{"formula": "TaZrFeO6", "sg": "P42nm", "xc": "r2SCAN+U", "average Bader volume per Fe atom [Å3]": 7.7, "average Bader volume per Zr atom [Å3]": 10.0, "average Bader volume per Ta atom [Å3]": 9.0, "average Bader volume per O atom [Å3]": 13.1}
{"formula": "Mo3Nb", "sg": "P4/mmm", "xc": "DFT (r2SCAN)", "average Bader volume per Nb atom [Å3]": 14.3, "average Bader volume per Mo atom [Å3]": 16.7}
{"formula": "Al6AuLa2Si4", "sg": "R-3m", "xc": "DFT (r2SCAN)", "average Bader volume per La atom [Å3]": 23.3, "average Bader volume per Au atom [Å3]": 38.8, "average Bader volume per Al atom [Å3]": 8.4, "average Bader volume per Si atom [Å3]": 34.1}
{"formula": "PtRhVTa", "sg": "Pmmm", "xc": "DFT (r2SCAN)", "average Bader volume per Ta atom [Å3]": 13.4, "average Bader volume per V atom [Å3]": 10.1, "average Bader volume per Rh atom [Å3]": 16.8, "average Bader volume per Pt atom [Å3]": 19.6}